{"formula": "Y4PdC2 (yttrium palladium carbide)", "sg": "Cmcm", "xc": "r2SCAN", "PDOS(E_F) of yttrium 4d orbitals per eV per atom of Y": 0.74, "PDOS(E_F) of palladium 4d orbitals per eV per atom of Pd": 0.088, "PDOS(E_F) of carbon 2p orbitals per eV per atom of C": 0.22}
{"formula": "Mn6CoNi", "sg": "P4/mmm", "xc": "r2SCAN", "PDOS(E_F) of manganese 3d orbitals per eV per atom of Mn": 0.34, "PDOS(E_F) of cobalt 3d orbitals per eV per atom of Co": 0.19, "PDOS(E_F) of nickel 3d orbitals per eV per atom of Ni": 0.18}
{"formula": "PdRhTe (palladium rhodium telluride)", "sg": "Pnma", "xc": "r2SCAN", "PDOS(E_F) of palladium 4d orbitals per eV per atom of Pd": 0.33, "PDOS(E_F) of rhodium 4d orbitals per eV per atom of Rh": 0.68, "PDOS(E_F) of tellurium 5s orbitals per eV per atom of Te": 0.041, "PDOS(E_F) of tellurium 5p orbitals per eV per atom of Te": 0.39}
{"formula": "Sc2Ag4Zn5", "sg": "Fmmm", "xc": "r2SCAN", "PDOS(E_F) of scandium 3d orbitals per eV per atom of Sc": 1.51, "PDOS(E_F) of silver 4d orbitals per eV per atom of Ag": 0.038, "PDOS(E_F) of zinc 3d orbitals per eV per atom of Zn": 0.010}
{"formula": "Ti-Mo-Mn compound Ti3MoMn4", "sg": "P4/mmm", "xc": "r2SCAN", "PDOS(E_F) of titanium 3d orbitals per eV per atom of Ti": 0.34, "PDOS(E_F) of molybdenum 4d orbitals per eV per atom of Mo": 0.19, "PDOS(E_F) of manganese 3d orbitals per eV per atom of Mn": 0.50}
{"formula": "Nb4ZnC2 (niobium zinc carbide)", "sg": "Cmcm", "xc": "r2SCAN", "PDOS(E_F) of niobium 4d orbitals per eV per atom of Nb": 0.64, "PDOS(E_F) of zinc 3d orbitals per eV per atom of Zn": 0.031, "PDOS(E_F) of carbon 2p orbitals per eV per atom of C": 0.062}
{"formula": "Cs3Mn2Br8", "sg": "R-3m", "xc": "r²SCAN+U+rVV10", "PDOS(E_F) of manganese 3d orbitals per eV per atom of Mn": 0.72, "PDOS(E_F) of bromine 4p orbitals per eV per atom of Br": 0.79}
{"formula": "Ca2MgRuO6 (calcium magnesium ruthenium oxide)", "sg": "C2/m", "xc": "r2SCAN", "PDOS(E_F) of calcium 3d orbitals per eV per atom of Ca": 0.060, "PDOS(E_F) of ruthenium 4d orbitals per eV per atom of Ru": 1.55, "PDOS(E_F) of oxygen 2p orbitals per eV per atom of O": 0.40}
{"formula": "Ni-Pt compound Ni3Pt", "sg": "P4/mmm", "xc": "r2SCAN", "PDOS(E_F) of nickel 3d orbitals per eV per atom of Ni": 1.44, "PDOS(E_F) of platinum 5d orbitals per eV per atom of Pt": 0.68}
{"formula": "Ba-Pd-Sn compound BaPd2Sn", "sg": "Pmmn", "xc": "r2SCAN", "PDOS(E_F) of barium 5d orbitals per eV per atom of Ba": 0.53, "PDOS(E_F) of palladium 4d orbitals per eV per atom of Pd": 0.36, "PDOS(E_F) of tin 5s orbitals per eV per atom of Sn": 0.051, "PDOS(E_F) of tin 5p orbitals per eV per atom of Sn": 0.89}
{"formula": "Sr-Pt-Sn compound Sr2PtSn3", "sg": "Cm", "xc": "r2SCAN", "PDOS(E_F) of strontium 4d orbitals per eV per atom of Sr": 0.23, "PDOS(E_F) of platinum 5d orbitals per eV per atom of Pt": 0.16, "PDOS(E_F) of tin 5s orbitals per eV per atom of Sn": 0.046, "PDOS(E_F) of tin 5p orbitals per eV per atom of Sn": 0.29}
{"formula": "W-Fe-Pt compound WFe2Pt3", "sg": "P4/mmm", "xc": "r2SCAN", "PDOS(E_F) of tungsten 5d orbitals per eV per atom of W": 0.63, "PDOS(E_F) of iron 3d orbitals per eV per atom of Fe": 0.58, "PDOS(E_F) of platinum 5d orbitals per eV per atom of Pt": 0.22}
{"formula": "Sc2Mn3Si (scandium manganese silicide)", "sg": "C2", "xc": "r2SCAN", "PDOS(E_F) of scandium 3d orbitals per eV per atom of Sc": 0.74, "PDOS(E_F) of manganese 3d orbitals per eV per atom of Mn": 0.71, "PDOS(E_F) of silicon 3p orbitals per eV per atom of Si": 0.19}
{"formula": "ZrNi9Zn2", "sg": "P4/mmm", "xc": "r2SCAN", "PDOS(E_F) of zirconium 4d orbitals per eV per atom of Zr": 0.27, "PDOS(E_F) of nickel 3d orbitals per eV per atom of Ni": 0.64, "PDOS(E_F) of zinc 3d orbitals per eV per atom of Zn": 0.019}
{"formula": "YbThGe2O7", "sg": "C2", "xc": "r2SCAN", "PDOS(E_F) of ytterbium 5d orbitals per eV per atom of Yb": 0.004, "PDOS(E_F) of ytterbium 4f orbitals per eV per atom of Yb": 3.16, "PDOS(E_F) of thorium 6d orbitals per eV per atom of Th": 0.007, "PDOS(E_F) of thorium 5f orbitals per eV per atom of Th": 0.013, "PDOS(E_F) of germanium 4s orbitals per eV per atom of Ge": 0.005, "PDOS(E_F) of germanium 4p orbitals per eV per atom of Ge": 0.003}
{"formula": "NdCo3P2 (neodymium cobalt phosphide)", "sg": "Pmmn", "xc": "r2SCAN", "PDOS(E_F) of neodymium 5d orbitals per eV per atom of Nd": 0.45, "PDOS(E_F) of cobalt 3d orbitals per eV per atom of Co": 0.59, "PDOS(E_F) of phosphorus 3p orbitals per eV per atom of P": 0.20}
{"formula": "Ca-Ag-Al compound Ca2Ag3Al2", "sg": "C2/m", "xc": "r2SCAN", "PDOS(E_F) of calcium 3d orbitals per eV per atom of Ca": 0.42, "PDOS(E_F) of silver 4d orbitals per eV per atom of Ag": 0.055, "PDOS(E_F) of aluminum 3p orbitals per eV per atom of Al": 0.73}
{"formula": "Hf-V-In compound Hf4VIn3", "sg": "P4/mmm", "xc": "r2SCAN", "PDOS(E_F) of hafnium 5d orbitals per eV per atom of Hf": 0.95, "PDOS(E_F) of vanadium 3d orbitals per eV per atom of V": 1.20, "PDOS(E_F) of indium 5s orbitals per eV per atom of In": 0.031, "PDOS(E_F) of indium 5p orbitals per eV per atom of In": 0.20}
{"formula": "Hf3NbC2As2", "sg": "P3m1", "xc": "r2SCAN", "PDOS(E_F) of hafnium 5d orbitals per eV per atom of Hf": 0.55, "PDOS(E_F) of niobium 4d orbitals per eV per atom of Nb": 1.02, "PDOS(E_F) of carbon 2p orbitals per eV per atom of C": 0.091, "PDOS(E_F) of arsenic 4s orbitals per eV per atom of As": 0.015, "PDOS(E_F) of arsenic 4p orbitals per eV per atom of As": 0.23}
{"formula": "Mg-Ir-Zn compound MgIrZn", "sg": "Imma", "xc": "r2SCAN", "PDOS(E_F) of iridium 5d orbitals per eV per atom of Ir": 0.81, "PDOS(E_F) of zinc 3d orbitals per eV per atom of Zn": 0.018}
{"formula": "Ti-Cu compound Ti3Cu", "sg": "P4/mmm", "xc": "r2SCAN", "PDOS(E_F) of titanium 3d orbitals per eV per atom of Ti": 0.70, "PDOS(E_F) of copper 3d orbitals per eV per atom of Cu": 0.073}
{"formula": "CoVTe4", "sg": "P2/m", "xc": "r²SCAN+rVV10", "PDOS(E_F) of cobalt 3d orbitals per eV per atom of Co": 0.88, "PDOS(E_F) of vanadium 3d orbitals per eV per atom of V": 0.96, "PDOS(E_F) of tellurium 5s orbitals per eV per atom of Te": 0.015, "PDOS(E_F) of tellurium 5p orbitals per eV per atom of Te": 0.43}
{"formula": "Mn2Rh6B (manganese rhodium boride)", "sg": "Fm-3m", "xc": "r2SCAN", "PDOS(E_F) of manganese 3d orbitals per eV per atom of Mn": 0.33, "PDOS(E_F) of rhodium 4d orbitals per eV per atom of Rh": 0.78, "PDOS(E_F) of boron 2p orbitals per eV per atom of B": 0.18}
{"formula": "Y-Sc-Ag compound Y2ScAg3", "sg": "P4/mmm", "xc": "r2SCAN", "PDOS(E_F) of yttrium 4d orbitals per eV per atom of Y": 0.78, "PDOS(E_F) of scandium 3d orbitals per eV per atom of Sc": 0.89, "PDOS(E_F) of silver 4d orbitals per eV per atom of Ag": 0.057}